First-principles data

formula & space group & method & result \\
\hline
B4 magnesium oxide & - & PBEsol & volume of the conventional unit cell (4 atoms) 47.33 Å³; volume per atom 11.83 Å³ \\
tetragonal PdHgPb₄ & #97 & rSCAN & volume of the conventional unit cell 314.4 Å³; number of atoms in the cell 12; volume per atom 26.20 Å³ \\